At the r²SCAN level, PdPtP4 in P-1 shows a magnetic moment per formula unit of 0.00 μB.
According to r²SCAN, MgZn3Te4 in I-42m has a total magnetic moment per formula unit of 0.00 μB.
According to HSE06, BaInGeF in P3m1, no. 156 has a magnetic moment per formula unit of 0.00 μB.
According to r2SCAN+rVV10, K₂CaSnSe₄ in I-42m, no. 121 has a total spin moment per formula unit of 0.00 μB.